Computed values

crystal & space group & theory & mean distance from the Co site to its 12 nearest neighbours [Å] \\
\hline
Pt4CoCu5 & C2/m & r²SCAN & 2.648 \\